{"formula": "Sr2Sc2O5", "sg": "P4/mmm", "xc": "CHGNet 0.3.0 (machine-learned potential)", "volume of the conventional unit cell (9 atoms) [Å³]": 133.5}
{"formula": "Li2Cr3O6", "sg": "C2/m", "xc": "r2SCAN", "unit-cell volume (22 atoms) [Å³]": 207.7}
{"formula": "Li2SrHfGe2", "sg": "P-62m", "xc": "PBE", "cell volume [Å³]": 369.3, "number of formula units Z": 3, "volume per atom [Å³]": 20.52}
{"formula": "(As4S6)(S8)3", "sg": "P1", "xc": "r²SCAN+D4", "unit cell volume (34 atoms) [Å³]": 942.5}
{"formula": "Ba3Ru2O7", "sg": "I4/mmm", "xc": "r²SCAN+U", "conventional cell volume [Å³]": 345.6, "number of atoms in the cell": 24}
{"formula": "Ga3AlN4", "sg": "Cm", "xc": "PBEsol", "volume of the unit cell (16 atoms) [Å³]": 178.3, "volume per atom [Å³]": 11.15}
{"formula": "Ca2TiO4", "sg": "I4/mmm", "xc": "r2SCAN", "cell volume [Å³]": 173.2, "number of atoms in the cell": 14}
{"formula": "EuCuGa3", "sg": "I4mm", "xc": "PET-OMat-S (machine-learned potential)", "remark": "not the ground state", "cell volume V [Å³]": 193.4, "number of atoms in the cell": 10}
{"formula": "CsNaMgPb", "sg": "Ama2", "xc": "PBEsol", "unit cell volume (16 atoms) [Å³]": 635.8, "volume per atom [Å³]": 39.74}
{"formula": "Y3NiAg2", "sg": "P4/mmm", "xc": "MACE-MPA-0 (machine-learned potential)", "conventional cell volume (Z = 1) [Å³]": 136.6, "volume per atom [Å³]": 22.77}
{"formula": "antifluorite K2Te", "xc": "PET-OMat-S (machine-learned potential)", "cell volume (12 atoms) [Å³]": 558.5}
{"formula": "zircon-type ScAsO4", "sg": "I41/amd", "xc": "PBEsol", "volume of the conventional unit cell (Z = 4) [Å³]": 279.4}
{"formula": "PbCd6S3Se4", "sg": "R3m", "xc": "r2SCAN", "unit cell volume (hexagonal axes) [Å³]": 952.7, "number of atoms in the cell": 42, "volume per atom [Å³]": 22.68}
{"formula": "CaPbAg4Ge2S8", "sg": "P222", "xc": "PET-OMAD-S (machine-learned potential)", "unit cell volume (Z = 1) [Å³]": 339.5, "volume per atom [Å³]": 21.22}
{"formula": "CsCdSb", "sg": "P-6m2", "xc": "r²SCAN+rVV10", "cell volume [Å³]": 119.1, "number of atoms in the cell": 3, "volume per atom [Å³]": 39.71}
{"formula": "Rb3CuSe2", "sg": "R-3c", "xc": "r²SCAN+rVV10", "unit cell volume (hexagonal axes) [Å³]": 1338, "number of atoms in the cell": 36, "volume per atom [Å³]": 37.16}
{"formula": "rock-salt ScN", "sg": "Fm-3m", "xc": "LAK", "volume of the unit cell (8 atoms) [Å³]": 92.97}
{"formula": "Eu2AlVO6", "sg": "Fm-3m", "xc": "r2SCAN", "cell volume (Z = 4) [Å³]": 433.2, "volume per atom [Å³]": 10.83}
{"formula": "empressite (AgTe)", "xc": "revPBE", "remark": "it relaxed far from the starting structure", "unit cell volume (Z = 16) [Å³]": 913.9}
{"formula": "tetragonal SrCuO2", "xc": "HSE06", "unit cell volume (Z = 1) [Å³]": 52.75}
{"formula": "Ba2SnBi2", "sg": "Immm", "xc": "PBEsol", "conventional cell volume [Å³]": 366.8, "number of formula units Z": 2}
{"formula": "Mg2Rh2P", "sg": "P4/mbm", "xc": "TM", "unit cell volume (Z = 2) [Å³]": 156.0}
{"formula": "LiI", "sg": "Fm-3m", "xc": "rSCAN", "unit cell volume (Z = 4) [Å³]": 219.6}
{"formula": "body-centered tetragonal In", "xc": "PET-OMat-S (machine-learned potential)", "volume of the conventional unit cell [Å³]": 54.91, "number of atoms in the cell": 2}